Calculated properties

| crystal | space group | theory | remark | result |
|---|---|---|---|---|
| B4N3Sc4Ti | P-3m1, trigonal | DFT (r2SCAN) | - | net moment per formula unit 0.00 μB |
| C3ClGe | P-3m1, trigonal | DFT (r2SCAN) | - | net moment 0.00 μB/formula unit |
| CaCo2Sb2 | I4/mmm | DFT (r2SCAN) | - | total spin moment 1.8 μB per formula unit |
| C15 Ir2Np | - | DFT (r2SCAN) | - | magnetic moment per formula unit 3.58 μB |
| Au3Co | R-3m, rhombohedral | hybrid DFT (HSE06) | another spin order may be lower | total magnetic moment per formula unit 1.96 μB |
| CaN4Ti3 | R-3m, rhombohedral | DFT (PBEsol) | - | magnetic moment 0.00 μB per formula unit |
| Al2BiO6Ru | R3, rhombohedral | LAK | another spin order may be lower | net magnetic moment 1.0 μB per formula unit |
| B2Mg2O4Ti3 | P-6m2, hexagonal | hybrid DFT (HSE06) | - | magnetic moment per formula unit 0.00 μB |
| CaO5Sc2Sr | P2_1/m, monoclinic | DFT (r2SCAN) | - | magnetic moment 0.00 μB per formula unit |
| CoCu7 | Fmmm, orthorhombic | hybrid DFT (HSE06) | - | net magnetic moment 0.00 μB per formula unit |
| Ge4Ir4Ra3 | I-43m, cubic | DFT (r2SCAN) | - | total magnetic moment 0.00 μB per formula unit |
| AlBiTe3 | R3m, rhombohedral | r2SCAN+rVV10 | - | total spin moment per formula unit 0.00 μB |